Computed values

In4BiNi [P4/mmm] by PBEsol => lowest optical phonon at the zone centre (negative if imaginary) 47.80 cm⁻¹
Zn3CdTe4 [Amm2] by r2SCAN => lowest optical phonon at the zone centre (negative if imaginary) 10.60 cm⁻¹
Ru3Pt2Ni [P4/mmm], +1.5% biaxial strain in the (100) plane, other dimensions held by PBEsol => lowest optical phonon at the zone centre (negative if imaginary) 82.98 cm⁻¹
FeSi-type AlPt by CHGNet 0.3.0 (machine-learned potential) => lowest optical phonon at the zone centre (negative if imaginary) 54.75 cm⁻¹
HfTa3Cr8 [P-4m2] by r2SCAN => lowest optical phonon at the zone centre (negative if imaginary) 112.1 cm⁻¹
Li2GeSSe2 [Cmc2_1] by PBEsol => lowest optical phonon at the zone centre (negative if imaginary) 49.00 cm⁻¹, mean electronic relative permittivity 5.653, long-wavelength refractive index (mean over directions) 2.377
InTe-II, biaxially strained by -1.2% in the (111) plane by HSE06 => lowest optical phonon at the zone centre (negative if imaginary) 79.53 cm⁻¹
SO3 [P2_1/c], under biaxial strain of +3% in the (010) plane, other dimensions fixed by r²SCAN+D3(BJ) => lowest optical phonon at the zone centre (negative if imaginary) 38.56 cm⁻¹
SnHgAg2STe3 [Cm] by PET-OMat-S (machine-learned potential) => lowest optical phonon at the zone centre (negative if imaginary) 21.04 cm⁻¹
Ba2HFCl2 [P-4m2] by HSE06 => lowest optical phonon at the zone centre (negative if imaginary) 79.52 cm⁻¹
SrAl2S4 [I422] by r2SCAN => lowest optical phonon at the zone centre (negative if imaginary) 63.30 cm⁻¹
BSe [R-3m], under biaxial strain of +1.6% in the (0001) plane, other dimensions fixed by rev-vdW-DF2 => lowest optical phonon at the zone centre (negative if imaginary) 125.2 cm⁻¹
NbHfSi2C4 [P3m1] by HSE06 => lowest optical phonon at the zone centre (negative if imaginary) 61.14 cm⁻¹
Na6K3As2P [Immm], biaxially strained by +1.5% in the (010) plane by PBEsol => lowest optical phonon at the zone centre (negative if imaginary) 39.57 cm⁻¹
HfCaN2 [I4_1/amd] by PET-OMAD-S (machine-learned potential) => lowest optical phonon at the zone centre (negative if imaginary) -169.5 cm⁻¹
ordered Ga0.5Al0.5P [P-4m2] by PBEsol => lowest optical phonon at the zone centre (negative if imaginary) 116.6 cm⁻¹, mean lattice thermal conductivity at 300 K 47.10 W/(m K), lattice thermal conductivity across the c axis at 300 K 49.80 W/(m K), lattice thermal conductivity along the c axis at 300 K 41.70 W/(m K), mean lattice thermal conductivity at 300 K with a single isotope of each element 48.22 W/(m K)
ordered Cd0.6Hg0.4Se0.2Te0.8 [R3m], biaxially strained by -0.8% in the (10-10) plane by r2SCAN => lowest optical phonon at the zone centre (negative if imaginary) 15.84 cm⁻¹
HfZrCoNi [Amm2], +2% biaxial strain in the (001) plane, other dimensions held by PET-OMat-S (machine-learned potential) => lowest optical phonon at the zone centre (negative if imaginary) 105.0 cm⁻¹
Pb6S5Se [P-3m1] by PBEsol => lowest optical phonon at the zone centre (negative if imaginary) 29.04 cm⁻¹
Mo3RuC2N2 [P-3m1] by MACE-MPA-0 (machine-learned potential) => lowest optical phonon at the zone centre (negative if imaginary) 84.87 cm⁻¹
ordered LiMg0.5Cd0.5N [R3m] by PBEsol => lowest optical phonon at the zone centre (negative if imaginary) 160.5 cm⁻¹, mean lattice thermal conductivity at 300 K 3.745 W/(m K), lattice thermal conductivity across the c axis at 300 K 3.662 W/(m K), lattice thermal conductivity along the c axis at 300 K 3.912 W/(m K), mean lattice thermal conductivity at 300 K with a single isotope of each element 3.852 W/(m K)
Rb2AgTlI4 [P2/m], on the lattice of Rb2KTlI4 by LDA => lowest optical phonon at the zone centre (negative if imaginary) -44.85 cm⁻¹
Y2CN2O2 [P6_3/mmc], uniaxial strain ∥ [0001]: +2.25% by PBEsol => lowest optical phonon at the zone centre (negative if imaginary) 31.14 cm⁻¹, mean electronic relative permittivity 4.122, long-wavelength refractive index (mean over directions) 2.030, birefringence (extraordinary less ordinary index) 0.313
VSiGe [P3_212] by r2SCAN => lowest optical phonon at the zone centre (negative if imaginary) 132.4 cm⁻¹
Ti2SiPTe2 [P-4m2] by rVV10 => lowest optical phonon at the zone centre (negative if imaginary) 66.70 cm⁻¹
Fe3Si [Fm-3m] by PET-OMat-S (machine-learned potential) => lowest optical phonon at the zone centre (negative if imaginary) 250.5 cm⁻¹
HfS2 [Pca2_1] by r2SCAN => lowest optical phonon at the zone centre (negative if imaginary) 70.87 cm⁻¹
CuSiAsSe [R3m], lattice fixed to that of CuSiAsS by r2SCAN => lowest optical phonon at the zone centre (negative if imaginary) 53.80 cm⁻¹
Ba4PoTe3 [Pm-3m] by r²SCAN+D4 => lowest optical phonon at the zone centre (negative if imaginary) 38.09 cm⁻¹, mean electronic relative permittivity 5.514, long-wavelength refractive index (mean over directions) 2.348, birefringence (extraordinary less ordinary index) 0.000
CuHf3N4 [Pm-3m] by BEEF-vdW => lowest optical phonon at the zone centre (negative if imaginary) 79.90 cm⁻¹
SrO2 [Immm], lattice fixed to that of CaO2 by PBEsol => lowest optical phonon at the zone centre (negative if imaginary) 233.7 cm⁻¹
Sc2CaO4 [P2_1/m] by r2SCAN => lowest optical phonon at the zone centre (negative if imaginary) 95.26 cm⁻¹, mean electronic relative permittivity 3.864, long-wavelength refractive index (mean over directions) 1.966